First-principles data

We ran DFT-PBEsol on BeLi2Cl4 (I-42m) (on the lattice of BeLi2Br4) and found that its lowest optical phonon at the zone centre (negative if imaginary) is 69.32 cm⁻¹, its mean electronic relative permittivity is 2.333, its long-wavelength refractive index (mean over directions) is 1.528 and its birefringence (extraordinary less ordinary index) is 0.017.
We ran rVV10 on PdWS2Se2 (#12) and found that its energy of formation is -0.31 eV per atom.
We ran r2SCAN+rVV10 on La5InSe4 (I4/m) and found that its density is 6.31 g/cm³, its energy above competing phases is 25 meV/atom, its cohesive energy is 5.37 eV/atom and its states at Fermi level is 0.42 per eV per atom.
We ran DFT-HSE06 on the complex formed by C substituting for N and Ga substituting for Al in w-aluminum nitride (remark: C_N–Ga_Al(+5) may not be converged) and found that its metastable transition level above valence band (+5/+4) is 0.51 eV and its metastable transition level below conduction band (+5/+4) is 5.09 eV.
We ran DFT-HSE06 on Nb substituting for Al in a-Al2SiO5 (mean of the individual site values) (remark: this method missed its lab check; a learned potential made the glass; HSE06 spreads holes too much in silica) and found that its vertical level above valence band (charge +2 to +1) is 3.78 eV, its vertical level below conduction band (charge +2 to +1) is 1.95 eV, its vertical level above valence band (charge +1 to +2) is 0.73 eV, its vertical level below conduction band (charge +1 to +2) is 5.01 eV, its vertical level above valence band (charge +1 to 0) is 5.07 eV and its vertical level below conduction band (charge +1 to 0) is 0.66 eV.
When a thin (010)-oriented layer of PdZn5 (roughly 12 Å in thickness, outermost Zn sites occupied by Cd) is calculated with DFT-r2SCAN, the work function is 3.86 eV.
We ran r2SCAN+U on SnV6O12 (#148) and found that its net moment is 0.53 μB per atom.
We ran r2SCAN+U+rVV10 on BiCu2Cl6 (#5) and found that its mean Bader charge (Bi) is 1.75 e, its mean Bader charge (Cu) is 0.81 e and its mean Bader charge (Cl) is -0.56 e.